DFT results

compound & space group & method & remark & result & experimental value \\
\hline
Dy$_3$CuSiSe$_7$ & P6$_3$ & r²SCAN & 4f levels left out & energy above hull 0.0 meV/atom; density 6.82 g/cm³ & density = 6.689 g/cm³ (hexagonal, calculated from X-ray cell) \\
BiAgY$_2$O$_6$ & R3 & r²SCAN & - & electronic permittivity 4.79; ionic permittivity 9.28; refractive index 2.19; birefringence 0.057; reflectance below the gap 0.139; electronic polarisability 19.7 Å³ per formula unit & - \\
C$_{10}$H$_{15}$NO$_3$ & P2$_1$ & HSE06 & - & computed band gap 6.1 eV & - \\
Nb$_2$AlC(0001) (P6$_3$/mmc)/Ge$_4$As$_2$Te$_7$(0001) (R$\bar{3}$m) stack & - & r2SCAN+rVV10 & this method failed a lab check: work of separation & work of separation 2.57 J/m² & - \\